First-principles data

Compound & Symmetry & System & Functional & Remark & Result \\
\hline
Cs$_{2}$Cr(NO$_{3}$)$_{5}$ & #154 & - & r2SCAN+U & - & VBM offset between the two spin channels 0.02 eV; spin splitting between the conduction band edges 0.14 eV \\
Er$_{7}$Ir$_{2}$Se$_{2}$ & #44 & - & Meep, on r2SCAN & - & wire-grid PER at 365 nm 24.0 dB; wire grid polarizer transmission (365 nm) 66 % \\
Mg2Ni3In & P63/mmc & - & r2SCAN & - & optical absorption per unit volume of a small spherical particle in water between 400 and 700 nm 20 μm²/μm³; optical absorption per unit volume of a small spherical particle in water between 700 and 1350 nm 4.8 μm²/μm³ \\
PtPd2Li & P4/mmm & - & r2SCAN & - & calculated energy gap 0.00 eV \\
TiTaMo & #63 & - & r2SCAN & - & real relative permittivity (n² − k²) at 633 nm -6.4; ε$_{2}$ at 633 nm 24 \\
Mg$_{2}$SnTe$_{3}$ & #164 & - & SCAN & doubtful: it includes the strain energy of another functional's geometry & enthalpy of formation -0.65 eV atom⁻¹ \\
scheelite-type YVO$_{4}$ & - & hole transport & r2SCAN+SOC & - & thermopower at 900 K for a doping level of 1e+18 cm⁻³ 856 μV/K; thermopower at 900 K for a doping level of 1e+19 cm⁻³ 658 μV/K; thermopower at 900 K for a doping level of 1e+20 cm⁻³ 460 μV/K; thermopower at 900 K for a doping level of 1e+21 cm⁻³ 263 μV/K \\
C10H14B2CdCl4N2O4 & P-1 & - & r2SCAN+rVV10 & - & m*$_{DOS}$ (electrons) 4.0 m_e; effective density of states at the conduction band edge at 300 K 2e+20 cm^-3; energy separation to the next conduction band 0.06 eV; valence-band hole effective mass 2.9 m_e; m*$_{DOS}$,h 7.3 m_e; effective density of states in the valence band at 300 K 5e+20 cm^-3 \\
AgNiF3 & Pnma & - & r2SCAN+U & - & EFG tensor eigenvalue V$_{zz}$ for Ag -2.90 ×10²¹ V/m²; electric field gradient asymmetry η at the silver nucleus 0.64; EFG tensor eigenvalue V$_{zz}$ for Ni -0.135 ×10²¹ V/m²; electric field gradient asymmetry η at the nickel nucleus 0.80; magnitude of e²qQ/h at the Ni site 0.528 MHz; maximum nickel nuclear quadrupole resonance (NQR) frequency 0.291 MHz \\
NaB$_{15}$ & #24 & - & r2SCAN & - & bulk modulus K 202 GPa \\
Hf3V2Se10 & P-1 & Bi substituting for Se (site 4 of 5), 1 in 20 & PBEsol+DMFT & - & maximum PM-phase persistent d-shell moment 2.010 μ_B; maximum instantaneous local moment of a d shell 2.472 μ_B \\
Ag4Zn5 & I4/mmm & - & r2SCAN & - & phonon energy at which the cumulative resistivity at 77 K reaches 50% of its total 9.5 meV \\
perovskite HoCoO$_{3}$ & - & - & r2SCAN+U & - & m*$_{DOS}$ (electrons) 3.1 m_e; effective density of states at the conduction band edge at 300 K 1.4e+20 cm^-3; energy separation to the next conduction band 0.00 eV; valence-band hole effective mass 6.1 m_e; m*$_{DOS}$,h 21 m_e; effective density of states in the valence band at 300 K 2.5e+21 cm^-3 \\
ScPd$_{5}$Au$_{6}$ & #71 & - & r2SCAN & - & Bader partial charge averaged over Sc sites 1.74 e; Bader partial charge averaged over Pd sites -0.05 e; Bader partial charge averaged over Au sites -0.25 e \\
Cs2RbBAs2 & C2/c & - & r2SCAN+rVV10 & - & nearest-neighbour bond length d(B–As) 1.87 Å; nearest-neighbour bond length d(Cs–B) 3.38 Å; nearest-neighbour bond length d(Rb–B) 3.51 Å \\
YCoSi & #129 & - & r2SCAN & - & enthalpy of formation -0.71 eV atom⁻¹ \\